DFT results

DFT-r2SCAN predicts that CsGaSe2 (C2/c) has a unit cell volume (16 atoms) of 559.8 Å³.

PET-OMAD-S (machine-learned potential) predicts that cubic tungsten trioxide has a unit cell volume of 55.13 Å³ and a number of formula units Z of 1.

PET-MAD-S 1.6 (machine-learned potential) predicts that LaO2 (Immm) has a unit cell volume (Z = 4) of 196.2 Å³.

rev-vdW-DF2 predicts that bismuth selenobromide (P63mc) has a unit cell volume of 190.0 Å³ and a number of atoms in the cell of 6.

DFT-r2SCAN gives Mo3S4 (P-1) a unit cell volume of 227.8 Å³, a number of formula units Z of 2 and a volume per atom of 16.27 Å³.

GFN1-xTB (tight binding) gives Ga7AlAs8 (P-4m2) a unit cell volume of 381.1 Å³ and a number of formula units Z of 1.

PET-MAD-S 1.6 (machine-learned potential) gives Mg2LaTaO6 (R-3) a unit cell volume (hexagonal axes) of 384.7 Å³ and a number of atoms in the cell of 30.

r2SCAN+rVV10 gives La2MgSi2I2 (Immm) a unit cell volume (Z = 2) of 404.7 Å³.

DFT-r2SCAN predicts that Ag2Al2TeSe3 (Pm) has a unit cell volume of 212.7 Å³ and a number of formula units Z of 1.

SevenNet-l3i5 (machine-learned potential) predicts that TiSi2O6 (C222) has a unit cell volume (18 atoms) of 288.3 Å³.

DFT-r2SCAN gives B2 TiRu a unit cell volume (2 atoms) of 28.92 Å³.

DFT-r2SCAN gives Pu2Te4O11Cl2 (P-1) a unit cell volume (38 atoms) of 708.7 Å³.

DFT-HSE06 predicts that AuSn2 (Pnnm) has a unit cell volume of 151.6 Å³ and a number of formula units Z of 2.

DFT-PBEsol gives NiPbO3 (R-3) a unit cell volume (hexagonal axes) of 437.1 Å³, a number of formula units Z of 6 and a volume per atom of 14.57 Å³.

rev-vdW-DF2 gives MoReSe3Te (P3m1) a unit cell volume (6 atoms) of 130.9 Å³.

DFT-PBEsol gives β-gallium oxide a unit cell volume (20 atoms) of 211.4 Å³.